Q: What does PBEsol+DMFT give for Cr4BC in I422 (biaxially strained by +1.6% in the (001) plane)?
A: The largest persistent d-electron local moment in the paramagnet is 0.225 Bohr magnetons, the largest instantaneous d-electron local moment is 1.915 Bohr magnetons and the quasiparticle mass enhancement is 1.264.

Q: What does PBEsol+DMFT give for Fe3CoMn2 in P4/mmm (P = 5 GPa)?
A: The largest persistent d-electron local moment in the paramagnet is 0.720 Bohr magnetons, the largest instantaneous d-electron local moment is 2.123 Bohr magnetons and the quasiparticle mass enhancement is 1.842.

Task: estimate the PBEsol+DMFT result for the (0001) surface of Cr3N2 in R-3c (9.4 Å film).
Answer: largest persistent d-electron local moment in the paramagnet 0.525 Bohr magnetons, largest instantaneous d-electron local moment 2.068 Bohr magnetons and quasiparticle mass enhancement 1.550

Task: estimate the PBEsol+DMFT result for Fe6BSi2 in P-62m (+3% biaxial strain in the (0001) plane, other dimensions held).
Answer: largest persistent d-electron local moment in the paramagnet 1.665 Bohr magnetons, largest instantaneous d-electron local moment 2.225 Bohr magnetons and quasiparticle mass enhancement 3.895

Task: estimate the PBEsol+DMFT result for L12 Pt3Ni ([110], [001] shear strain component = +2.25%).
Answer: largest persistent d-electron local moment in the paramagnet 0.483 Bohr magnetons, largest instantaneous d-electron local moment 1.076 Bohr magnetons and quasiparticle mass enhancement 1.731

Task: estimate the PBEsol+DMFT result for SrCuO6I in P312 (uniaxial strain ∥ [1-100]: +1.5%, transverse dimensions constant).
Answer: largest persistent d-electron local moment in the paramagnet 1.590 Bohr magnetons and largest instantaneous d-electron local moment 1.679 Bohr magnetons

Q: What does PBEsol+DMFT give for a Zn dopant on an Au site in ScCo4Au in F-43m (1 out of 4)?
A: The largest persistent d-electron local moment in the paramagnet is 0.777 Bohr magnetons and the largest instantaneous d-electron local moment is 1.575 Bohr magnetons.

Task: estimate the PBEsol+DMFT result for Fe3AlGe2 in P6/mmm.
Answer: largest persistent d-electron local moment in the paramagnet 1.069 Bohr magnetons, largest instantaneous d-electron local moment 1.936 Bohr magnetons and quasiparticle mass enhancement 2.709

Task: estimate the PBEsol+DMFT result for YPtNi in Imma.
Answer: largest persistent d-electron local moment in the paramagnet 0.068 Bohr magnetons, largest instantaneous d-electron local moment 1.028 Bohr magnetons and quasiparticle mass enhancement 1.220

Q: What does PBEsol+DMFT give for rock-salt NbC in Fm-3m?
A: The largest persistent d-electron local moment in the paramagnet is 0.070 Bohr magnetons, the largest instantaneous d-electron local moment is 1.654 Bohr magnetons and the quasiparticle mass enhancement is 1.054.

Task: estimate the PBEsol+DMFT result for Ti3SnC in Pm-3m.
Answer: largest persistent d-electron local moment in the paramagnet 0.242 Bohr magnetons, largest instantaneous d-electron local moment 1.630 Bohr magnetons and quasiparticle mass enhancement 1.276

Task: estimate the PBEsol+DMFT result for Hf6ZrTiN2 in P4/mmm (P4/mmm ordering, 67% unlike pairs).
Answer: largest persistent d-electron local moment in the paramagnet 0.399 Bohr magnetons, largest instantaneous d-electron local moment 1.662 Bohr magnetons and quasiparticle mass enhancement 1.112

Q: What does PBEsol+DMFT give for Fe2Zr3Si4 in C2/m?
A: The largest persistent d-electron local moment in the paramagnet is 0.280 Bohr magnetons, the largest instantaneous d-electron local moment is 1.700 Bohr magnetons and the quasiparticle mass enhancement is 1.244.

Task: estimate the PBEsol+DMFT result for the (100) surface of TiNb2B2 in P4/mbm (12.2 Å film).
Answer: largest persistent d-electron local moment in the paramagnet 0.335 Bohr magnetons, largest instantaneous d-electron local moment 1.733 Bohr magnetons and quasiparticle mass enhancement 1.173

Task: estimate the PBEsol+DMFT result for Pd3Ni7 in P-6m2.
Answer: largest persistent d-electron local moment in the paramagnet 0.523 Bohr magnetons and largest instantaneous d-electron local moment 1.057 Bohr magnetons

Q: What does PBEsol+DMFT give for HfNiGa in I4mm?
A: The largest persistent d-electron local moment in the paramagnet is 0.056 Bohr magnetons, the largest instantaneous d-electron local moment is 1.019 Bohr magnetons and the quasiparticle mass enhancement is 1.104.